Calculated properties

[DFT (PBEsol)] W2CoPt (space group Pmm2): volume of the conventional unit cell = 56.05 Å³, number of formula units Z = 1, volume per atom = 14.01 Å³